Computed values

Task: estimate the r2SCAN+rVV10 result for Rb2K2CdP2 (R-3m).
Answer: total magnetic moment 0.00 μB per formula unit

Task: estimate the DFT-r2SCAN result for LiTmZrSe4 (P4122, No. 91) (remark: 4f moments left out).
Answer: total magnetic moment 0.00 μB per formula unit

Q: What does DFT-r2SCAN give for ZnZrF6 (Fm-3m)?
A: The total magnetic moment is 0.00 μB per formula unit.

Q: What does PBEsol+D3(BJ)-ATM give for CsVF3 (Pm-3m)?
A: The total magnetic moment is 0.00 μB per formula unit.

Q: What does HSEsol give for KLiGeF6 (P63mc)?
A: The total magnetic moment is 0.00 μB per formula unit.

Task: estimate the r2SCAN+rVV10 result for Ti3AlP4 (P2/m, No. 10).
Answer: total magnetic moment 0.00 μB per formula unit

Task: estimate the DFT-PBEsol result for MnCo3PbSn3 (R3, No. 146) (remark: another spin order may be lower).
Answer: total magnetic moment 2.67 μB per formula unit

Q: What does DFT-HSE06 give for RbNiCl3 (P63/mmc) (remark: other calculations of this phase find no net moment)?
A: The total magnetic moment is 2.0 μB per formula unit.